Crystal & Symmetry & Functional & Result \\
\hline
CeCrB$_4$ & Pbam & r²SCAN & Ce-5d N(E$_F$) per eV per Ce atom 0.41; Ce-4f N(E$_F$) per eV per Ce atom 1.84; Cr-3d N(E$_F$) per eV per Cr atom 1.02; B-2p N(E$_F$) per eV per B atom 0.097 \\
MnFe$_7$ & Im-3m & r²SCAN & Mn-3d N(E$_F$) per eV per Mn atom 0.58; Fe-3d N(E$_F$) per eV per Fe atom 0.51 \\
BaSrAuSi$_3$ & Fmmm & r²SCAN & Ba-5d N(E$_F$) per eV per Ba atom 0.30; Sr-4d N(E$_F$) per eV per Sr atom 0.16; Au-5d N(E$_F$) per eV per Au atom 0.020; Si-3p N(E$_F$) per eV per Si atom 0.12 \\
Ta$_2$Pd$_9$Te & P4/mmm & r²SCAN & Ta-5d N(E$_F$) per eV per Ta atom 0.33; Pd-4d N(E$_F$) per eV per Pd atom 0.10; Te-5s N(E$_F$) per eV per Te atom 0.061; Te-5p N(E$_F$) per eV per Te atom 0.34 \\
Li$_4$PaHf$_3$S$_8$ & R-3m & r²SCAN & Pa-6d N(E$_F$) per eV per Pa atom 0.29; Pa-5f N(E$_F$) per eV per Pa atom 1.09; Hf-5d N(E$_F$) per eV per Hf atom 0.79; S-3p N(E$_F$) per eV per S atom 0.072 \\
LaNi5Sn2 & Immm & r²SCAN & La-5d N(E$_F$) per eV per La atom 0.51; La-4f N(E$_F$) per eV per La atom 0.084; Ni-3d N(E$_F$) per eV per Ni atom 0.90; Sn-5s N(E$_F$) per eV per Sn atom 0.053; Sn-5p N(E$_F$) per eV per Sn atom 0.48 \\
Sr$_2$Au$_7$Ga & P-4m2 & r²SCAN & Sr-4d N(E$_F$) per eV per Sr atom 0.36; Au-5d N(E$_F$) per eV per Au atom 0.10; Ga-4s N(E$_F$) per eV per Ga atom 0.10; Ga-4p N(E$_F$) per eV per Ga atom 0.68 \\
TaVCo$_2$ & P4/mmm & r²SCAN & Ta-5d N(E$_F$) per eV per Ta atom 0.56; V-3d N(E$_F$) per eV per V atom 0.70; Co-3d N(E$_F$) per eV per Co atom 0.17 \\
Zr$_{10}$In$_3$Bi$_3$ & P-62m & r²SCAN & Zr-4d N(E$_F$) per eV per Zr atom 0.77; In-5s N(E$_F$) per eV per In atom 0.006; In-5p N(E$_F$) per eV per In atom 0.10; Bi-6s N(E$_F$) per eV per Bi atom 0.005; Bi-6p N(E$_F$) per eV per Bi atom 0.070 \\
La$_5$MgSn$_3$ & P6$_3$/mcm & r²SCAN & La-5d N(E$_F$) per eV per La atom 0.72; La-4f N(E$_F$) per eV per La atom 0.075; Sn-5s N(E$_F$) per eV per Sn atom 0.009; Sn-5p N(E$_F$) per eV per Sn atom 0.17 \\
SrYb$_2$(PO$_4$)$_2$·2H$_2$O & C2/m & r²SCAN & Sr-4d N(E$_F$) per eV per Sr atom 0.004; Yb-5d N(E$_F$) per eV per Yb atom 0.006; Yb-4f N(E$_F$) per eV per Yb atom 1.58; H-1s N(E$_F$) per eV per H atom 0.001; P-3p N(E$_F$) per eV per P atom 0.001; O-2p N(E$_F$) per eV per O atom 0.002 \\
Ca$_3$Al$_2$Ge$_4$ & C2/m & r²SCAN & Ca-3d N(E$_F$) per eV per Ca atom 0.022; Al-3p N(E$_F$) per eV per Al atom 0.008; Ge-4s N(E$_F$) per eV per Ge atom 0.003; Ge-4p N(E$_F$) per eV per Ge atom 0.016 \\
ScCo$_3$Ga$_2$ & P6/mmm & r²SCAN & Sc-3d N(E$_F$) per eV per Sc atom 0.42; Co-3d N(E$_F$) per eV per Co atom 0.76; Ga-4s N(E$_F$) per eV per Ga atom 0.019; Ga-4p N(E$_F$) per eV per Ga atom 0.21 \\
Ba$_2$Pt$_4$Ge$_3$Sb & P-4m2 & r²SCAN & Ba-5d N(E$_F$) per eV per Ba atom 0.46; Pt-5d N(E$_F$) per eV per Pt atom 0.34; Ge-4s N(E$_F$) per eV per Ge atom 0.071; Ge-4p N(E$_F$) per eV per Ge atom 0.58; Sb-5s N(E$_F$) per eV per Sb atom 0.042; Sb-5p N(E$_F$) per eV per Sb atom 0.38 \\
LaAg$_2$Al$_4$Si & P4/nmm & r²SCAN & La-5d N(E$_F$) per eV per La atom 0.32; La-4f N(E$_F$) per eV per La atom 0.11; Ag-4d N(E$_F$) per eV per Ag atom 0.038; Al-3p N(E$_F$) per eV per Al atom 0.17; Si-3p N(E$_F$) per eV per Si atom 0.19 \\
Au11In9 & C2/m & r²SCAN & Au-5d N(E$_F$) per eV per Au atom 0.076; In-5s N(E$_F$) per eV per In atom 0.11; In-5p N(E$_F$) per eV per In atom 0.28 \\